Simulation summary

Within PBEsol, GaInAl2O6 (space group R3) is found to have a unit cell volume (hexagonal axes) of 291.0 Å³ and a number of formula units Z of 3.

HgAgK2Cl6 (space group P2_1/c) was studied in r2SCAN+rVV10, where its unit-cell volume (20 atoms) equals 532.4 Å³ and its volume per atom equals 26.62 Å³.

KHI2 (space group I4/mcm) was studied in MACE-MPA-0 (machine-learned potential), where its volume of the conventional unit cell equals 571.5 Å³, its number of formula units Z equals 4 and its volume per atom equals 35.72 Å³.

Within PBEsol, Si6MoWCo4 (space group I4/mmm) is found to have a cell volume of 277.8 Å³ and a number of formula units Z of 2.

Within vdW-DF3-opt2, AuHg2AgO4 (space group P-1) is found to have a cell volume V (8 atoms) of 122.3 Å³.

Within r2SCAN, Ge2Si (space group P-42m) is found to have a unit cell volume of 523.0 Å³ and a number of atoms in the cell of 24.

Within LDA, AlCo2Ta (space group P4/mmm) is found to have a cell volume (4 atoms) of 48.41 Å³.

MoCa3O6 (space group R-3) was studied in HSE06, where its unit cell volume (hexagonal axes) equals 826.2 Å³, its number of atoms in the cell equals 60 and its volume per atom equals 13.77 Å³.

Mn4Li2NaN3S (space group P4mm) was studied in r2SCAN, where its cell volume (11 atoms) equals 150.8 Å³.

Al4NiCoRu2 (space group I-4m2) was studied in vdW-DF2, where its conventional cell volume equals 428.6 Å³ and its number of formula units Z equals 4.

Within SG4, Zn8Pt2NbTa (space group C2/m) is found to have a volume of the unit cell of 349.3 Å³ and a number of formula units Z of 2.

Within r2SCAN, AgInZrSe3 (space group P21/m) is found to have a unit cell volume (12 atoms) of 307.5 Å³ and a volume per atom of 25.63 Å³.

V2FeNiS2 (space group Pm) was studied in PET-OMat-S (machine-learned potential), where its unit cell volume (6 atoms) equals 76.56 Å³.

Ni2Mn (space group C2/m) was studied in PBEsol, where its unit-cell volume equals 132.2 Å³ and its number of formula units Z equals 4.

Within GFN1-xTB (tight binding), bct C (space group I4/mmm) is found to have a conventional cell volume of 46.86 Å³, a number of atoms in the cell of 8 and a volume per atom of 5.858 Å³.

SbTeI (space group C2/m) was studied in r2SCAN+rVV10, where its unit-cell volume (Z = 4) equals 428.3 Å³.

NiCuF6 (space group P-1) was studied in r2SCAN, where its volume of the conventional unit cell equals 86.64 Å³, its number of atoms in the cell equals 8 and its volume per atom equals 10.83 Å³.

Within SevenNet-0+D3(BJ) (machine-learned potential), GaS (space group R-3m) is found to have a volume of the unit cell (hexagonal axes) of 259.9 Å³ and a number of formula units Z of 6.

Within MACE-MPA-0 (machine-learned potential), delafossite ScCuO2 (space group R-3m) is found to have a volume of the conventional unit cell (hexagonal axes, 12 atoms) of 157.4 Å³.

VHfB2 (space group Amm2) was studied in optB88-vdW, where its unit cell volume equals 88.63 Å³ and its number of formula units Z equals 2.

SrAlSiH (space group P3m1) was studied in r2SCAN+rVV10, where its unit cell volume equals 75.78 Å³, its number of atoms in the cell equals 4 and its volume per atom equals 18.95 Å³.

Ga3PBi2 (space group P4/mmm) was studied in N12, where its unit cell volume (Z = 1) equals 127.0 Å³ and its volume per atom equals 21.17 Å³.

In3YO6 (space group R3) was studied in PBEsol, where its unit cell volume (hexagonal axes, 30 atoms) equals 394.5 Å³.

VMgO2 (space group Fd-3m) was studied in r2SCAN+U, where its volume of the unit cell (64 atoms) equals 619.5 Å³.